First-principles data

According to r2SCAN+rVV10, RbEuZnSe3 (space group Cmcm) has an energy above hull of 26 meV/atom, a cohesive energy of 3.63 eV/atom, a states at Fermi level of 0.44 per eV per atom, an unenhanced Sommerfeld coefficient of 6.24 mJ/(mol K²) and a density of 5.14 g/cm³.
According to PBEsol+DMFT, orthorhombic FeZrHf5As2 (space group Amm2) has an electronic heat capacity coefficient γ of 21.429 mJ/(mol K²).
According to r2SCAN, trigonal ordered Ta0.25Nb0.75Zn2 (space group P3m1) has an energy above hull of 3 meV/atom, a cohesive energy of 3.46 eV/atom, a states at Fermi level of 0.37 per eV per atom, an unenhanced Sommerfeld coefficient of 2.58 mJ/(mol K²), a density of 9.26 g/cm³ and a formation energy with spin-orbit coupling of -0.211 eV/atom.
According to r2SCAN, tetragonal Sn2Sc2Sr2O (space group I4/mmm) has an energy above hull of 0.0 meV/atom, a cohesive energy of 4.54 eV/atom, a states at Fermi level of 0.05 per eV per atom, an unenhanced Sommerfeld coefficient of 0.84 mJ/(mol K²), a density of 4.87 g/cm³ and a formation energy with spin-orbit coupling of -1.536 eV/atom.
At the PET-OMAD-S (machine-learned potential) level, tetragonal BiGa2Sb (space group P-4m2) shows a mean linear thermal expansion coefficient at 300 K of 6.817 10⁻⁶/K, a mean Grüneisen parameter at 300 K of 0.668, a heat capacity at constant pressure at 300 K of 96.52 J/(mol K) and an entropy at 298.15 K of 171.60 J/(mol K).
According to r2SCAN, Mg2Ag4Sn (space group Immm) has an energy above hull of 73 meV/atom, a cohesive energy of 2.66 eV/atom, a states at Fermi level of 0.31 per eV per atom, an unenhanced Sommerfeld coefficient of 5.04 mJ/(mol K²), a density of 7.19 g/cm³ and a formation energy with spin-orbit coupling of -0.068 eV/atom.
At the r2SCAN level, Pd5Au2Sn (space group I4/mmm) shows an energy above hull of 0.0 meV/atom, a cohesive energy of 4.15 eV/atom, a states at Fermi level of 0.17 per eV per atom, an unenhanced Sommerfeld coefficient of 3.28 mJ/(mol K²), a density of 13.48 g/cm³ and a formation energy with spin-orbit coupling of -0.322 eV/atom.
At the r2SCAN level, monoclinic TiZn2F8 (space group C2/m) shows a vibrational entropy (50 K) of 19 J/(mol K), a vibrational entropy (100 K) of 70 J/(mol K), a vibrational entropy (200 K) of 176 J/(mol K), a vibrational entropy (298 K) of 262 J/(mol K), a vibrational entropy (600 K) of 434 J/(mol K) and a vibrational entropy (1000 K) of 571 J/(mol K).